First-principles data

HSE06+D3 run on TaWReSe6 (space group #1) finished: net magnetization = 0.00 μB per atom
DFT (r2SCAN) run on Fe2PdSn (space group F-43m) finished: net magnetization = 1.40 μB per atom
DFT (r2SCAN) run on Sc2Cr2Co15 (space group #166) finished: net magnetization = 1.27 μB per atom
DFT (r2SCAN) run on Sc4HfCo5 (space group #123) finished: net magnetization = 0.17 μB per atom
r²SCAN+U+rVV10 run on RbMnVI6 (space group #5) finished: net magnetization = 0.78 μB per atom
rev-vdW-DF2 run on Pd3Al2S6 (space group Im-3m) finished: net magnetization = 0.00 μB per atom
DFT (r2SCAN) run on PdBe4B (space group #160) finished: net magnetization = 0.00 μB per atom
DFT (PBEsol) run on FeIr4ZnGa2 (space group #123) finished: net magnetization = 0.53 μB per atom
DFT (r2SCAN) run on ScInZr2N2 (space group #194) finished: net magnetization = 0.00 μB per atom
SOGGA run on cubic cobalt monoxide (space group #225) (remark: not the ground state) finished: net magnetization = 1.34 μB per atom
DFT (r2SCAN) run on Hf3InN (space group Cmcm) finished: net magnetization = 0.00 μB per atom
DFT (r2SCAN) run on NiGe3P4 (space group #121) finished: net magnetization = 0.00 μB per atom